Computed values

According to GGA-PBEsol, tetragonal Ag1 Al3 Ir1 Ni1 in No. 99 has a unit cell volume of 82.17 Å³ and a number of formula units Z of 1.
At the GGA-PBE level, Li2CoGeO4 in Pc shows a cell volume V (Z = 2) of 179.4 Å³.
At the LDA level, tetragonal Au1 Hf2 W1 in No. 123 shows a unit-cell volume of 71.64 Å³, a number of formula units Z of 1 and a volume per atom of 17.91 Å³.
At the r²SCAN+U level, MgNiO3 in Pnma shows a conventional cell volume (20 atoms) of 175.4 Å³ and a volume per atom of 8.770 Å³.
According to LDA, cubic perovskite BaTiO₃ has a volume of the unit cell (5 atoms) of 61.50 Å³.
At the rVV10 level, Ge4SeS3 in Pm shows a volume of the conventional unit cell of 183.2 Å³ and a number of atoms in the cell of 8.
According to GGA-PBEsol, hexagonal Cu1 In1 Y1 in No. 189 has a unit cell volume of 182.8 Å³ and a number of atoms in the cell of 9.
According to HSE, orthorhombic Hf1 O4 Sn1 in No. 65 has a volume of the conventional unit cell (Z = 2) of 147.9 Å³ and a volume per atom of 12.33 Å³.
According to HSE, V10CuAg in C2/m has a unit cell volume of 320.1 Å³ and a number of atoms in the cell of 24.
At the MACE-MPA-0 (machine-learned potential) level, trigonal Co1 Ni1 Pt1 in No. 156 shows a unit cell volume of 38.86 Å³ and a number of formula units Z of 1.
According to GGA-PBEsol, orthorhombic Fe1 Hf1 P1 in No. 62 has a unit cell volume of 158.8 Å³ and a number of formula units Z of 4.
At the GGA-PBE level, rhombohedral C1 La1 Lu1 O1 in No. 160 shows a cell volume (hexagonal axes, Z = 3) of 200.8 Å³ and a volume per atom of 16.74 Å³.
At the r²SCAN+rVV10 level, tetragonal Cu5 Pt2 Rh1 in No. 139 shows a conventional cell volume (16 atoms) of 203.0 Å³ and a volume per atom of 12.69 Å³.
According to LDA, tetragonal Au1 Ba1 F1 Se1 in No. 129 has a volume of the conventional unit cell (8 atoms) of 165.2 Å³.
According to EAM (force field), tetragonal Ag7 Cu1 in No. 123 has a unit cell volume (Z = 1) of 131.4 Å³.
At the PBE+D3 level, K2SO4 in Pnma shows a unit cell volume (28 atoms) of 435.7 Å³ and a volume per atom of 15.56 Å³.
At the HSE level, orthorhombic Ge1 O4 Ti1 in No. 65 shows a volume of the unit cell of 117.7 Å³ and a number of formula units Z of 2.
According to LDA, Cu in I4/mmm has a cell volume V (2 atoms) of 22.07 Å³ and a volume per atom of 11.04 Å³.
According to r²SCAN+rVV10, rhombohedral Li2 O6 Te1 Ti1 in No. 146 has a unit cell volume (hexagonal axes) of 292.8 Å³, a number of atoms in the cell of 30 and a volume per atom of 9.760 Å³.
At the SevenNet-0+D3(BJ) (machine-learned potential) level, HfZrTi2O8 in C222 shows a unit-cell volume of 311.6 Å³, a number of atoms in the cell of 24 and a volume per atom of 12.98 Å³.
According to r²SCAN, hexagonal Bi1 Lu1 in No. 194 has a unit cell volume of 122.0 Å³ and a number of formula units Z of 2.
At the GGA-PBEsol level, monoclinic Ag3 Cu3 Sn2 in No. 6 shows a unit cell volume (Z = 1) of 128.9 Å³.
At the PET-OMat-S (machine-learned potential) level, orthorhombic Co1 Hf2 N1 in No. 63 shows a unit cell volume of 224.3 Å³, a number of formula units Z of 4 and a volume per atom of 14.02 Å³.
At the r²SCAN level, PdCrTiO6 in P42nm shows a cell volume of 182.7 Å³ and a number of atoms in the cell of 18.
At the r²SCAN+U level, Ca2TbUO6 in R3 shows a volume of the conventional unit cell (hexagonal axes, 30 atoms) of 443.1 Å³.
According to PET-MAD-S 1.6 (machine-learned potential), Cs6Sn2BiSb5 in P1 has a unit cell volume of 638.9 Å³ and a number of atoms in the cell of 14.
At the LAK level, hexagonal B3 Os2 in No. 194 shows a cell volume (Z = 2) of 97.08 Å³.
At the GGA-PBEsol level, hexagonal Hf2 Sn1 in No. 194 shows a unit cell volume of 124.9 Å³ and a number of atoms in the cell of 6.
According to r²SCAN+U, triclinic Hg1 Mn6 O13 in No. 2 has a unit cell volume (40 atoms) of 493.2 Å³.
At the PET-OMAD-S (machine-learned potential) level, Au2SbTe in Cm shows a cell volume of 186.5 Å³ and a number of atoms in the cell of 8.
At the r²SCAN level, orthorhombic Ca1 In4 Y1 in No. 47 shows a unit-cell volume of 155.2 Å³ and a number of atoms in the cell of 6.
According to r²SCAN, tetragonal Ce1 Ge2 Ru2 in No. 139 has a cell volume V of 182.5 Å³ and a number of formula units Z of 2.